{"compound": "PbSb2O6-type CaSb2O6", "system": "O vacancy, at the chemical potential limit most favorable to the defect", "method": "r2SCAN with HSE06 band edges", "defect formation energy at mid-gap [eV]": 1.76}
{"compound": "Mo2N(100) [I4_1/amd]/Ti2AlN(0001) [P6_3/mmc]", "method": "r2SCAN+rVV10", "interface separation energy [J/m²]": 5.02, "minimum interfacial distance [Å]": 1.95, "contact potential across the interface [eV]": -0.84}